DFT results

monoclinic C₂H₆N₄O in P2₁/c, #14 was studied in HSE06, where its calculated smallest valence-to-conduction band separation at the same k-point equals 6.05 eV and its calculated band-gap energy (incl. SOC) equals 6.05 eV.